Calculated properties

With r2SCAN, we obtain for brannerite-type CuV2O6 in C2/m a unit cell volume (Z = 2) of 198.2 Å³ and a volume per atom of 11.01 Å³.
With r2SCAN+D4, we obtain for trigonal Ge3 Se1 Te2 in P3m1 a unit cell volume (Z = 1) of 157.9 Å³.
Calculations on ferroelectric KDP (KH2PO4) with r2SCAN yield a unit cell volume of 775.0 Å³ and a number of formula units Z of 8.
Calculations on rhombohedral Cd1 Mg1 O2 in R-3m with PET-MAD-S 1.6 (machine-learned potential) yield a volume of the unit cell (hexagonal axes) of 134.0 Å³ and a number of formula units Z of 3.
Calculations on monoclinic Au3 Sn2 Sr1 in C2/m with r2SCAN yield a cell volume V (Z = 4) of 555.6 Å³.
Calculations on LaAuTe2 in Pnnm with PBEsol yield a unit cell volume of 262.9 Å³ and a number of formula units Z of 2.
With r2SCAN+rVV10, we obtain for trigonal I7 S1 Ta3 in P-3m1 a unit cell volume of 675.0 Å³ and a number of formula units Z of 2.
Calculations on orthorhombic Ac1 Si1 in Pnma with r2SCAN yield a conventional cell volume (Z = 4) of 230.6 Å³ and a volume per atom of 28.82 Å³.